- hexagonal gadolinium osmium iodide Gd2Os2I in P-6m2: DFT (r2SCAN) unit cell volume (Z = 1) 134.8 Å³
- monoclinic InGaO3 in C2/m: DFT (PBEsol) cell volume (Z = 4) 247.2 Å³, volume per atom 12.36 Å³
- tetragonal Ba-Mn-Bi compound BaMn2Bi2 in I4/mmm: MACE-MPA-0 (machine-learned potential) (remark: not the ground state) unit-cell volume 280.2 Å³, number of formula units Z 2, volume per atom 28.02 Å³
- LiCuIn2Te2Se2 in Fmm2: hybrid DFT (HSE06) volume of the conventional unit cell 909.8 Å³, number of formula units Z 4
- monoclinic scandium indium nitride Sc5InN6 in C2/m: PET-MAD-S 1.6+D3(BJ) (machine-learned potential) unit cell volume 272.7 Å³, number of formula units Z 2, volume per atom 11.36 Å³
- trigonal CsGaNH in P3m1: r²SCAN+D4 volume of the unit cell (4 atoms) 65.97 Å³
- tetragonal BST50 (BaSrTi2O6) in P4mm: PET-OMAD-S (machine-learned potential) unit cell volume (10 atoms) 122.4 Å³
- orthorhombic Sc-Zn-Hg compound Sc2Zn5Hg in Amm2: DFT (r2SCAN) cell volume 273.9 Å³, number of atoms in the cell 16, volume per atom 17.12 Å³
- monoclinic Y-Zr-Ni-Al compound YZr2Ni3Al3 in Cm: PET-OMat-S (machine-learned potential) cell volume (Z = 4) 600.7 Å³
- trigonal magnesium cadmium sulfide MgCd2S3 in P3m1: DFT (LDA) unit cell volume (6 atoms) 142.5 Å³
- hexagonal La-Ru-Co compound La2RuCo3 in P63/mmc: PET-OMat-S (machine-learned potential) conventional cell volume (12 atoms) 203.6 Å³
- Pb10Ir6O27 in R3m: DFT (r2SCAN) volume of the conventional unit cell (hexagonal axes) 1726 Å³, number of atoms in the cell 129
- Rb4NaHg3F12 in Im-3m: DFT (r2SCAN) cell volume V 716.8 Å³, number of formula units Z 2
- orthorhombic strontium platinum sulfide SrPtS2 in Cmcm: DFT (r2SCAN) unit cell volume 381.6 Å³, number of formula units Z 4
- triclinic rubidium indium arsenide Rb9In4As7 in P-1: DFT (r2SCAN) cell volume 1420 Å³, number of atoms in the cell 40
- InTa4Te6Se2 in Imm2: r²SCAN+rVV10 unit cell volume 693.9 Å³, number of formula units Z 2
- tetragonal GeBiSbSe4 in I-4m2: PET-OMat-S (machine-learned potential) volume of the unit cell (14 atoms) 388.6 Å³, volume per atom 27.76 Å³
- orthorhombic Mg-Pd-Be compound Mg4Pd5Be in Cmmm: DFT (r2SCAN) unit cell volume (20 atoms) 296.2 Å³
- orthorhombic gadolinium titanium niobate (GdTiNbO6) in Pna21: DFT (r2SCAN) volume of the unit cell 430.9 Å³, number of atoms in the cell 36
- CoNiSi4 in R-3m: DFT (PBE) unit-cell volume (hexagonal axes) 468.2 Å³, number of atoms in the cell 36
- LiMnTe2 in I-42d: DFT (r2SCAN) volume of the unit cell (16 atoms) 487.4 Å³, volume per atom 30.46 Å³
- monoclinic InGa5Te3Se3 in Cm: rev-vdW-DF2 cell volume 689.4 Å³, number of atoms in the cell 24, volume per atom 28.73 Å³
- CaTi2O4-type magnesium chromite: r²SCAN+U unit-cell volume (28 atoms) 262.4 Å³
- Li2CaAg2Bi2 in R-3m: DFT (r2SCAN) unit-cell volume (hexagonal axes, 21 atoms) 486.6 Å³, volume per atom 23.17 Å³